Calculated properties

orthorhombic Rb₂KLiBr₄ (Imma); r²SCAN+rVV10 shifted to the HSE06 gap; refractive index extrapolated to infinite wavelength 1.65; ε∞ 2.72; n(589 nm) 1.68; Δn(λ → ∞) 0.002; Δn(589 nm) 0.002; Vd 37
tetragonal RbCaBr₂F (P4/mmm); r²SCAN+rVV10 shifted to the HSE06 gap; refractive index extrapolated to infinite wavelength 1.65; ε∞ 2.74; n(589 nm) 1.68; Δn(λ → ∞) 0.053; Δn(589 nm) 0.059; Vd 41
orthorhombic LiTlNpSe₃ (Cmcm); r²SCAN+rVV10 shifted to the HSE06 gap; refractive index extrapolated to infinite wavelength 2.63; ε∞ 6.91; n(589 nm) 3.01; Δn(λ → ∞) 0.187; Δn(589 nm) 0.330; E_onset (direct absorption, α = 1/μm) 2.08 eV
trigonal BaHf(AsO₄)₂ (P3̄); r²SCAN shifted to the HSE06 gap; refractive index extrapolated to infinite wavelength 1.74; ε∞ 3.04; n(589 nm) 1.77; Δn(λ → ∞) 0.027; Δn(589 nm) 0.028; Vd 52